Calculated properties

SevenNet-l3i5 (machine-learned potential) run on orthorhombic Zn3SeTe2 (space group Cmc2_1) finished: unit cell volume = 661.2 Å³, number of formula units Z = 4
PET-MAD-S 1.6 (machine-learned potential) run on trigonal GaInSb2 (space group P3m1) finished: volume of the conventional unit cell (4 atoms) = 127.9 Å³, volume per atom = 31.98 Å³